{"formula": "tetragonal Fr2PoBr2Cl4", "sg": "I4/mmm, tetragonal", "xc": "r²SCAN+rVV10", "energy above hull [meV/atom]": 3, "density [g/cm³]": 5.13, "formation energy with spin-orbit coupling [eV/atom]": -1.490}
{"formula": "orthorhombic ruthenium sesquisilicide", "case": "Si vacancy, position 8d, fractional coordinates 0.18, 0.06, 0.59, growth limit with the lowest E_form for this defect", "xc": "r²SCAN with HSE06 band edges", "remark": "further charges may be stable", "formation energy with Fermi level at valence band top (charge -4) [eV]": 4.00}
{"formula": "trigonal Si5Ge6C", "sg": "P3m1, trigonal", "case": "-1.5% [0001] uniaxial strain", "xc": "SOGGA", "energy relative to the unstrained cell [meV/atom]": 2.476, "uniaxial stress, positive in tension [GPa]": -2.689}
{"formula": "orthorhombic SnCo2Sc2", "sg": "Immm, orthorhombic", "xc": "r2SCAN", "states at the Fermi level per eV per atom of its element (Sc 3d)": 0.38, "states at the Fermi level per eV per atom of its element (Co 3d)": 0.46, "states at the Fermi level per eV per atom of its element (Sn 5s)": 0.016, "states at the Fermi level per eV per atom of its element (Sn 5p)": 0.28}
{"formula": "NaLiTiF6", "sg": "P312", "xc": "LDA", "theoretical band gap [eV]": 4.91}
{"formula": "tetragonal CoBa2N2", "sg": "I4/mmm, tetragonal", "xc": "r2SCAN", "Curie Weiss temperature [K]": 0.84}
{"formula": "tetragonal Al5Cu4Fe", "sg": "P4/mmm, tetragonal", "xc": "r²SCAN + SOC", "magnetic anisotropy constant [MJ/m³]": 0.043, "magnetic anisotropy energy [meV per magnetic atom]": 0.034}
{"formula": "tetragonal SnAl2Se", "sg": "I-42d, tetragonal", "xc": "PBEsol", "electron effective mass [electron masses]": 0.08}
{"formula": "lithium niobate-type magnesium titanate", "experiment": "MgTiO3 (geikielite (hexagonal), R-3): refractive index 2.19 (mean index)", "xc": "HSE06+BSE", "binding energy of the lowest direct exciton [eV]": 0.861, "energy of the lowest bright exciton [eV]": 4.476, "refractive index at 589 nm with excitons": 2.297}
{"formula": "monoclinic Ir2Sb2SeS", "sg": "P2_1, monoclinic", "xc": "r2SCAN", "remark": "doubtful", "hole mass (harmonic mean over directions) [m_e]": 0.449}
{"formula": "monoclinic Cd2Si2As3P", "sg": "C2, monoclinic", "case": "hole carriers", "xc": "HSE06 + SOC", "highest power factor over relaxation time (with a coefficient of at least 100 microvolt per K, 300 K) [×10¹⁰ W/(m K² s)]": 6.4}
{"formula": "MgHfN2", "sg": "Pnma", "case": "at 600 K", "xc": "r2SCAN", "median speed (heat carriers along the worst direction) [km/s]": 2.4, "median lifetime (heat carriers along the worst direction) [ps]": 35}